YF3 in P63/m, interstitial Y, in the growth that favours it most by r2SCAN with HSE06 band edges → energy of defect formation with the Fermi level at the gap centre -4.60 eV
Al2AsP in P-4m2 by the RPA on formation and cohesion (on r2SCAN's orbitals) (remark: from grey As) → RPA formation energy -0.73 eV atom⁻¹
triclinic NaAlSi3O8 in P-1 by r²SCAN → Na RMS displacement per axis at 0 K 0.080 angstrom, Al RMS displacement per axis at 0 K 0.045 angstrom, Si RMS displacement per axis at 0 K 0.042 angstrom, O RMS displacement per axis at 0 K 0.061 angstrom
tetragonal SrLaCu2O5 in P4/mmm by r²SCAN → Néel temperature 221 K, magnetic ordering temperature in the mean-field approximation 439 K, Curie–Weiss temperature -209 K, magnon energy bandwidth 432 meV, maximum magnon velocity 48 km/s, minimum spin-wave velocity 34 km/s
hexagonal HfTiSbP in P6_3mc by r²SCAN → Vzz at the Hf nucleus -3.50 ×10²¹ V/m², asymmetry parameter of the electric field gradient at Hf 0.00, size of the Hf NMR quadrupolar coupling CQ 285 MHz, highest ν_NQR(Hf) 61.1 MHz, Vzz at the Ti nucleus -1.15 ×10²¹ V/m², asymmetry parameter of the electric field gradient at Ti 0.00
Hf3Si2 on Si(001), with segregated P by r²SCAN → interfacial energy σ 0.91 J/m²
tetragonal KLiTe in P4/nmm, negative charge carriers (e⁻) by HSE06 + spin-orbit coupling → peak thermoelectric power factor per relaxation time at 600 K for a thermopower magnitude of 100 μV/K or more 5.7 ×10¹⁰ W/(m K² s), peak thermoelectric power factor per relaxation time at 900 K for a thermopower magnitude of 100 μV/K or more 12 ×10¹⁰ W/(m K² s)
MgTaN2 in I41/amd by r²SCAN → bare Drude plasma energy 5.56 eV, minimum unscreened plasma energy over polarizations 2.89 eV, lowest plasmon energy ħω_pl 2.40 eV, spectral width of the transmission window above the plasmon 0.15 eV, solar absorptance at zero transmittance 43 %, visible light transmission (VLT) through a 10 nm film 70 %
orthorhombic VCoRuRh in Pmmm by r²SCAN → elastic constant C11 352 GPa, elastic constant C12 216 GPa, elastic constant C13 215 GPa, elastic constant C22 334 GPa, elastic constant C23 162 GPa, elastic constant C33 390 GPa
tetragonal BeZnSi2As4 in I-42m by PBEsol+D3 → average volume per atom 20 Å³/atom
monoclinic BaW2TeO9 in P2_1, La on the Ba site by r2SCAN with HSE06 band edges (remark: further charges may be stable) → E(+1/0) - E_VBM 3.64 eV, E_CBM - E(+1/0) 0.97 eV
rhombohedral Rb3VO3S in R3c by r2SCAN + spin-orbit coupling → valence-band spin splitting 0.00 meV, conduction-band spin splitting 0.00 meV
monoclinic SnIrTe in P2_1/c by r2SCAN+rVV10 → shear modulus G 73 GPa, tensile modulus 181 GPa
Ba2CuScO4 in P4/mmm, electrons by r2SCAN + spin-orbit coupling → thermopower S with 1e+18 carriers/cm³ at 300 K -621 μV/K, thermopower S with 1e+19 carriers/cm³ at 300 K -423 μV/K, thermopower S with 1e+20 carriers/cm³ at 300 K -231 μV/K, thermopower S with 1e+21 carriers/cm³ at 300 K -80 μV/K
monoclinic NiPtAg2O4 in P2/m, under uniaxial strain of -1.5% in the [010] direction by DSH → theoretical direct band gap 2.574 eV
orthorhombic NaCuS2 in Pnnm, P on the S site by the study of a defect (r2SCAN+rVV10, against HSE06's band edges) → defect formation enthalpy at mid-gap EF under the growth conditions most favourable to the defect 3.30 eV